Computed values

Calculations on Hg2Mg5S4Se3 (R3m, rhombohedral) ((11-20) plane strained biaxially by +1.5%) with DFT (PBEsol) yield a theoretical energy band gap of 0.2 eV.
Calculations on La6BiP2S3 (C2/m, monoclinic) with r2SCAN+rVV10 yield a density of electronic states at ε_F of 0.37 per eV per atom.
Calculations on InCmSe2 (R-3m, rhombohedral) with r2SCAN+rVV10 shifted to the HSE06 gap yield a theoretical absorption edge offset above E_g of 0.78 eV, an absorption threshold for vertical transitions at α = 10 μm⁻¹ of 2.56 eV, a direct absorption coefficient at 589 nm of 1.8 per μm and a photovoltaic efficiency limit of a 0.5 μm film from direct optical transitions of 13.2 %.
With r2SCAN shifted to the HSE06 gap, we obtain for La3Ta2N5Se2 (I4/mmm, tetragonal) a theoretical absorption edge offset above E_g of 0.02 eV, an absorption threshold for vertical transitions at α = 10 μm⁻¹ of 2.19 eV, a direct absorption coefficient at 589 nm of 8.8 per μm and a photovoltaic efficiency limit of a 0.5 μm film from direct optical transitions of 26.6 %.
Calculations on Y3PdIn3Si2 (P-62m, hexagonal) with DFT (r2SCAN) yield a main component V_zz of the EFG tensor at In of -10.0 ×10²¹ V/m², an electric field gradient asymmetry η at the indium nucleus of 0.01, an In quadrupolar coupling constant C_Q (absolute value) of 187 MHz, a maximum indium nuclear quadrupole resonance (NQR) frequency of 31.1 MHz, a main component V_zz of the EFG tensor at Si of -3.96 ×10²¹ V/m² and an electric field gradient asymmetry η at the silicon nucleus of 0.00.
Calculations on Rb2SnBr2F4 (I4/mmm, tetragonal) with r2SCAN+rVV10 yield a formation energy of -2.4 eV/atom.
With a search for surface states (r2SCAN, from the crystal's gap and with no slab), we obtain for CuHg2InS4 (Pmn21, orthorhombic) (remark: with no slab calculated) a theoretical E_g(surface, semilocal) of 0.00 eV.
With r2SCAN + SOC, we obtain for electrons in orthorhombic PdS2 (Pbca) (remark: The undoped crystal's own electrons and holes change the coefficient by 10 μV/K or more up to 10¹⁹ per cm³ at 300 K, up to 10²⁰ at 600 K and up to 10²⁰ at 900 K, and the second set's often at heavier doping and lower temperature too. Those values hang on the gap, and on giving electrons and holes the same relaxation time. r2SCAN usually makes a gap too narrow. HSE06 gives these bands a gap of 0.86 eV) a highest power factor normalised by the relaxation time at 300 K of 16 ×10¹⁰ W/(m K² s), a highest power factor normalised by the relaxation time at 600 K of 43 ×10¹⁰ W/(m K² s) and a highest power factor normalised by the relaxation time at 900 K of 59 ×10¹⁰ W/(m K² s).
With DFT (r2SCAN), we obtain for Ni6IrPd (P4/mmm, tetragonal) a C_abs/V of a small sphere in water (400–700 nm) of 12 μm²/μm³ and a C_abs/V of a small sphere in water (700–1350 nm) of 3.2 μm²/μm³.
With hybrid DFT (HSE06), we obtain for the (311) facet of CaGe(PO4)2 (C2/c, monoclinic) (top layer O, then half a layer of O and O, from the bulk band edges) a CBM depth below vacuum of 3.1 eV.
Calculations on IrGa2 (Cmcm, orthorhombic) with r2SCAN + SOC (remark: The undoped crystal's own electrons and holes change the coefficient by 10 μV/K or more up to 10²¹ per cm³ at 300 K, up to 10²¹ at 600 K and up to 10²¹ at 900 K, and the second set's often at heavier doping and lower temperature too. Those values hang on the overlap, and on giving electrons and holes the same relaxation time. HSE06 gives these bands no gap) yield an intrinsic S at 300 K of 1 μV K⁻¹, an intrinsic S at 600 K of 2 μV K⁻¹ and an intrinsic S at 900 K of 4 μV K⁻¹.
Calculations on ordered Hg0.4Cd0.4Zn0.2Se (I-4m2, tetragonal) with HSE06 + SOC yield an a-axis Seebeck coefficient α_a (undoped, T = 600 K) of -442 μV K⁻¹, an a-axis Seebeck coefficient α_a (undoped, T = 900 K) of -289 μV K⁻¹, a Seebeck coefficient along c at zero doping and T = 600 K of -560 μV K⁻¹ and a Seebeck coefficient along c at zero doping and T = 900 K of -397 μV K⁻¹.